Calculated properties

Crystal  Space group  Method  Remark  K/G  Speed of sound (longitudinal) [km/s]  Shear-wave speed cs [km/s]  Average elastic wave velocity vm [km/s]  ΘD [K]  κph,min [W/m·K]  experimental value
Mg6Rh2Pt  P-3m1  DFT-r2SCAN  metallic, and in good metals electrons carry most of the heat  1.91  4.91  2.73  3.04  354  0.88  -
monoclinic Ba3B6O11F2  No. 4  DFT-r2SCAN  -  1.99  6.00  3.29  3.67  476  1.3  -
Ag3In2  P-3m1  DFT-r2SCAN  metallic, and in good metals electrons carry most of the heat  3.45  3.45  1.58  1.78  192  0.48  -
BaMn2V2O8  R-3  r2SCAN+U  -  1.87  5.21  2.91  3.24  407  1.1  -
monoclinic Ca2NbMoO6  No. 14  r2SCAN+U  -  1.98  7.64  4.20  4.68  604  1.7  -
orthorhombic ScCuSi2  No. 63  DFT-r2SCAN  metallic, and in good metals electrons carry most of the heat  2.02  6.66  3.64  4.06  486  1.3  -
tetragonal LiUN2  No. 141  DFT-r2SCAN  -  2.35  5.47  2.85  3.19  400  1.1  -
monoclinic Ho2HgO4  No. 12  DFT-r2SCAN  -  2.35  4.56  2.38  2.66  324  0.87  -
trigonal ordered W0.75Mo0.25Te0.5SeS0.5  No. 156  r2SCAN+rVV10  -  1.43  3.45  2.07  2.29  247  0.55  -
orthorhombic Ta2O5  No. 59  DFT-r2SCAN  -  3.49  6.25  2.85  3.21  398  1.2  Ta2O5 (phase not stated): longitudinal speed of sound = 4.8 km/s (textured polycrystalline sputtered film), transverse speed of sound = 2.6 km/s (textured sputtered film, surface acoustic waves)
YPd4  I4/m  DFT-r2SCAN  metallic, and in good metals electrons carry most of the heat  3.49  4.37  1.99  2.24  260  0.70  -
tetragonal Hf2Pt9Ga  No. 123  DFT-r2SCAN  metallic, and in good metals electrons carry most of the heat  2.56  4.39  2.23  2.50  297  0.78  -